Computed values

orthorhombic BaCaMgAs2 [Cmc21] by r2SCAN+rVV10 => 1D u_rms(Ba) at 298 K 0.109 Å, 1D u_rms(Ca) at 298 K 0.101 Å, 1D u_rms(Mg) at 298 K 0.101 Å, 1D u_rms(As) at 298 K 0.095 Å
rhombohedral Mg2P2Se6 [R-3] by r2SCAN+rVV10 => 1D u_rms(Mg) at 298 K 0.128 Å, 1D u_rms(P) at 298 K 0.102 Å, 1D u_rms(Se) at 298 K 0.116 Å
monoclinic NaSr2IO6 [P21/c] by r2SCAN => 1D u_rms(Na) at 298 K 0.091 Å, 1D u_rms(Sr) at 298 K 0.092 Å, 1D u_rms(I) at 298 K 0.063 Å, 1D u_rms(O) at 298 K 0.101 Å
cubic MgCd7Te8 [F-43m] by r2SCAN+rVV10 => 1D u_rms(Mg) at 298 K 0.150 Å, 1D u_rms(Cd) at 298 K 0.160 Å, 1D u_rms(Te) at 298 K 0.139 Å
Tl6SCl4 [P4/mnc] by r2SCAN+rVV10 => 1D u_rms(Tl) at 298 K 0.176 Å, 1D u_rms(S) at 298 K 0.133 Å, 1D u_rms(Cl) at 298 K 0.174 Å
In7AlSb8 [F-43m] by r2SCAN+rVV10 => 1D u_rms(In) at 298 K 0.127 Å, 1D u_rms(Al) at 298 K 0.117 Å, 1D u_rms(Sb) at 298 K 0.116 Å
trigonal Cr2SeS3 [P3m1] by r2SCAN+rVV10 => 1D u_rms(Cr) at 298 K 0.081 Å, 1D u_rms(Se) at 298 K 0.088 Å, 1D u_rms(S) at 298 K 0.088 Å
trigonal CaSnIrO6 [P-31c] by r2SCAN => 1D u_rms(Ca) at 298 K 0.085 Å, 1D u_rms(Sn) at 298 K 0.073 Å, 1D u_rms(Ir) at 298 K 0.065 Å, 1D u_rms(O) at 298 K 0.087 Å
stannite CuZn2GaSe4 by r2SCAN => 1D u_rms(Cu) at 298 K 0.126 Å, 1D u_rms(Zn) at 298 K 0.111 Å, 1D u_rms(Ga) at 298 K 0.097 Å, 1D u_rms(Se) at 298 K 0.094 Å
TaN [P-62m] by r2SCAN => 1D u_rms(Ta) at 298 K 0.042 Å, 1D u_rms(N) at 298 K 0.054 Å
LiTiO(PO4) [Pnma] by r2SCAN => 1D u_rms(Li) at 298 K 0.133 Å, 1D u_rms(Ti) at 298 K 0.064 Å, 1D u_rms(P) at 298 K 0.061 Å, 1D u_rms(O) at 298 K 0.086 Å
orthorhombic Sr4CoTaO8 [Cmmm] by r2SCAN+U => 1D u_rms(Sr) at 298 K 0.076 Å, 1D u_rms(Co) at 298 K 0.052 Å, 1D u_rms(Ta) at 298 K 0.052 Å, 1D u_rms(O) at 298 K 0.081 Å
monoclinic Sr2Ca(BO3)2 [C2/m] by r2SCAN => 1D u_rms(Sr) at 298 K 0.088 Å, 1D u_rms(Ca) at 298 K 0.077 Å, 1D u_rms(B) at 298 K 0.077 Å, 1D u_rms(O) at 298 K 0.096 Å
orthorhombic NbNiP [Pnma] by r2SCAN => 1D u_rms(Nb) at 298 K 0.058 Å, 1D u_rms(Ni) at 298 K 0.069 Å, 1D u_rms(P) at 298 K 0.062 Å
BaGeTeO6 [P312] by r2SCAN => 1D u_rms(Ba) at 298 K 0.092 Å, 1D u_rms(Ge) at 298 K 0.070 Å, 1D u_rms(Te) at 298 K 0.066 Å, 1D u_rms(O) at 298 K 0.088 Å
orthorhombic SrI2 [Pnma] by r2SCAN+rVV10 => 1D u_rms(Sr) at 298 K 0.141 Å, 1D u_rms(I) at 298 K 0.143 Å